* magnesium dibromide [Ibam, No. 72]: r2SCAN+rVV10 ΔEf -1.58 eV per atom [observed: MgBr2 (hexagonal, P-3m1): formation enthalpy -524.3 kJ/mol (298 K)]
* K2TiO2F2 [Imm2, No. 44]: r2SCAN+rVV10 ΔEf -3.14 eV per atom
* Hf2MoNbN4 [I-4m2, No. 119]: vdW-DF2 (remark: doubtful: it includes the strain energy of another functional's geometry) ΔEf -1.25 eV per atom
* Hf4SbTe3 [P-6m2]: LDA ΔEf -0.71 eV per atom
* Cs2RbHgH4F [I4/mcm, No. 140]: r2SCAN+rVV10 ΔEf -0.81 eV per atom
* Ba2MnSb2 [Ibam, No. 72]: r2SCAN+rVV10 ΔEf -1.07 eV per atom
* KC6F [P-6m2]: r2SCAN+rVV10 ΔEf -0.67 eV per atom
* B3P2Sb [Imm2, No. 44]: LDA (remark: doubtful: it includes the strain energy of another functional's geometry) ΔEf -0.11 eV per atom
* TaRuCo2 [P4/mmm, No. 123]: GGA-PBE ΔEf -0.21 eV per atom
* aluminium nitride [Aem2, No. 39]: r²SCAN ΔEf -1.48 eV per atom [observed: AlN (P63mc): formation enthalpy -318 kJ/mol (298.15 K)]
* iron sulfarsenide [Fdd2, No. 43]: r²SCAN ΔEf -0.35 eV per atom
* GeP [P4/mmm]: r2SCAN+rVV10 ΔEf 0.10 eV per atom [observed: GeP (C2/m): formation enthalpy -21 kJ/mol (298.15 K)]
* BaBiI [P4/nmm, No. 129]: rev-vdW-DF2 ΔEf -1.32 eV per atom
* Ti2O3(SO4) [F222, No. 22]: HSE ΔEf -2.45 eV per atom
* NaPS3 [Cm, No. 8]: HSE ΔEf -0.51 eV per atom
* DyCo2Ge2 [I4/mmm, No. 139]: GGA-PBE ΔEf -0.60 eV per atom